NaLi7O8 (space group Imm2) was studied in r²SCAN, where its volume of the unit cell equals 322.3 Å³ and its number of formula units Z equals 2. Within HSE12, AgCuLa2Cd2P4 (space group No. 8) is found to have a volume of the unit cell (Z = 2) of 439.1 Å³. TaSi (space group No. 65) was studied in GGA-PBE, where its volume of the unit cell (Z = 2) equals 63.32 Å³. L12 trititanium aluminide was studied in r²SCAN, where its volume of the unit cell equals 66.01 Å³ and its number of atoms in the cell equals 4. Ga2Ce (space group No. 191) was studied in SevenNet-0 (machine-learned potential), where its volume of the unit cell equals 67.37 Å³, its number of formula units Z equals 1 and its volume per atom equals 22.46 Å³. CdSiMoO6 (space group No. 149) was studied in LDA+U, where its volume of the unit cell (9 atoms) equals 98.28 Å³. W3MoNb6 (space group No. 38) was studied in HSE, where its volume of the unit cell (20 atoms) equals 336.8 Å³. B2 RuZr (space group Pm-3m) was studied in r²SCAN+D3(BJ), where its volume of the unit cell equals 34.14 Å³ and its number of atoms in the cell equals 2. Within GFN1-xTB (tight binding), Ga3AlIn2As4P2 (space group No. 8) is found to have a volume of the unit cell (Z = 2) of 568.2 Å³. Within GGA-PBEsol, InNa3Cl6 (space group No. 146) is found to have a volume of the unit cell (hexagonal axes) of 743.3 Å³ and a number of formula units Z of 3. Pd6S (space group P-31c) was studied in r²SCAN, where its volume of the unit cell (14 atoms) equals 214.6 Å³. Ti3TaC2N2 (space group No. 123) was studied in r²SCAN, where its volume of the unit cell (Z = 1) equals 80.75 Å³. Ba2Zn4Al2SiGe (space group Amm2) was studied in LDA, where its volume of the unit cell (20 atoms) equals 405.0 Å³. CrMgPBr (space group No. 25) was studied in GGA-PBEsol, where its volume of the unit cell (Z = 1) equals 97.45 Å³ and its volume per atom equals 24.36 Å³. LiZn2GaO4 (space group I-42m) was studied in SevenNet-l3i5 (machine-learned potential), where its volume of the unit cell (Z = 2) equals 189.3 Å³ and its volume per atom equals 11.83 Å³. Within r²SCAN, Al6Th2Tb (space group No. 191) is found to have a volume of the unit cell of 207.5 Å³ and a number of atoms in the cell of 9. Within GGA-PBEsol, Th4N2Bi2SO (space group No. 21) is found to have a volume of the unit cell of 453.7 Å³ and a number of formula units Z of 2. Within GGA-PBEsol, TaNiAl (space group Cmmm) is found to have a volume of the unit cell of 169.6 Å³ and a number of formula units Z of 4. Within r²SCAN, MgMnPd6 (space group I4mm) is found to have a volume of the unit cell of 240.8 Å³, a number of formula units Z of 2 and a volume per atom of 15.05 Å³. InSb (space group P4/nmm) was studied in PBE+D3(BJ), where its volume of the unit cell (Z = 2) equals 110.3 Å³. Sr3P2O2S6 (space group C2/m) was studied in HSE, where its volume of the unit cell equals 561.6 Å³ and its number of formula units Z equals 2. ZrTiSe4 (space group Pmmn) was studied in GGA-PBE, where its volume of the unit cell (12 atoms) equals 345.2 Å³ and its volume per atom equals 28.76 Å³. Within r²SCAN, Al3B2As4Sb (space group No. 160) is found to have a volume of the unit cell (hexagonal axes) of 611.0 Å³, a number of atoms in the cell of 30 and a volume per atom of 20.37 Å³. Cu2NiPt (space group P4/mmm) was studied in MACE-MPA-0 (machine-learned potential), where its volume of the unit cell equals 50.81 Å³ and its number of formula units Z equals 1.